Computed values

Crystal, Symmetry, Theory, Result
CuBO2, "C2/m, #12", HSE12s, unit-cell volume 179.2 Å³; number of atoms in the cell 16
Al2VO4, P-4m2, r²SCAN+U, unit-cell volume (Z = 4) 268.2 Å³
rock-salt cesium fluoride, -, SCAN, unit-cell volume (8 atoms) 214.9 Å³; volume per atom 26.86 Å³
SrCu2PbSb2, "P-3m1, #164", r²SCAN+SOC, unit-cell volume (Z = 1) 152.8 Å³; volume per atom 25.46 Å³